Simulation summary

[DFT-r2SCAN] orthorhombic ScY2Se3 (space group Immm): single-crystal elastic constant C11 = 134 GPa, single-crystal elastic constant C12 = 24.6 GPa, single-crystal elastic constant C13 = 94.6 GPa, single-crystal elastic constant C22 = 206 GPa, single-crystal elastic constant C23 = 24.2 GPa, single-crystal elastic constant C33 = 136 GPa
[DFT-r2SCAN] monoclinic PdNiHf2 (space group C2/m): single-crystal elastic constant C46 = -34.1 GPa
[DFT-r2SCAN] Zr2NiPd3Al2 (space group P3m1): single-crystal elastic constant C11 = 235 GPa, single-crystal elastic constant C12 = 132 GPa, single-crystal elastic constant C13 = 111 GPa, single-crystal elastic constant C33 = 245 GPa, single-crystal elastic constant C44 = 47.1 GPa, single-crystal elastic constant C14 = 5.2 GPa
[DFT-r2SCAN] orthorhombic AlPd2Sr (space group Pmmn): single-crystal elastic constant C44 = 17.8 GPa, single-crystal elastic constant C55 = 14.8 GPa, single-crystal elastic constant C66 = 36.3 GPa
[r²SCAN+rVV10] C16H20CoN14S2 (space group P-1): single-crystal elastic constant C44 = 11.1 GPa, single-crystal elastic constant C55 = 11.0 GPa, single-crystal elastic constant C66 = 7.6 GPa, single-crystal elastic constant C14 = 0.9 GPa, single-crystal elastic constant C15 = 2.0 GPa, single-crystal elastic constant C16 = -3.0 GPa
[DFT-r2SCAN] monoclinic Ga2Ni4Y2La (space group C2/m): single-crystal elastic constant C44 = 55.3 GPa, single-crystal elastic constant C55 = 28.6 GPa, single-crystal elastic constant C66 = 28.2 GPa, single-crystal elastic constant C15 = -9.2 GPa, single-crystal elastic constant C25 = -4.8 GPa, single-crystal elastic constant C35 = 16.5 GPa
[DFT-r2SCAN] orthorhombic Zn2Mg3 (space group Immm): single-crystal elastic constant C44 = 23.5 GPa, single-crystal elastic constant C55 = 31.2 GPa, single-crystal elastic constant C66 = 38.6 GPa
[r²SCAN+rVV10] rhombohedral CuY8Te4Se3 (space group R-3m): single-crystal elastic constant C11 = 115 GPa, single-crystal elastic constant C12 = 36.6 GPa, single-crystal elastic constant C13 = 50.2 GPa, single-crystal elastic constant C33 = 105 GPa, single-crystal elastic constant C44 = 52.9 GPa, single-crystal elastic constant C14 = -21.6 GPa